* AgScSe2 in R-3m, temperature: 600, bands: hse06, carriers: electrons, doping: 19: perturbation theory (r2SCAN) electronic contribution to the dielectric constant as entered in AMSET 9.3
* InTiSbO6 in P42nm, temperature: 300, bands: hse06, carriers: holes, doping: 19: perturbation theory (r2SCAN) electronic contribution to the dielectric constant as entered in AMSET 4.9
* rhombohedral AsIn₃Te₃ in #160, temperature: 300, bands: hse06, carriers: holes, doping: 19: perturbation theory (r2SCAN) electronic contribution to the dielectric constant as entered in AMSET 9.8
* hexagonal LiPSr in #194, temperature: 600, bands: hse06, carriers: electrons, doping: 19: perturbation theory (r2SCAN) electronic contribution to the dielectric constant as entered in AMSET 7.0
* rhombohedral ScSe₂Tl in #166, temperature: 600, carriers: electrons, doping: 19: r2SCAN meta-GGA electronic contribution to the dielectric constant as entered in AMSET 9.0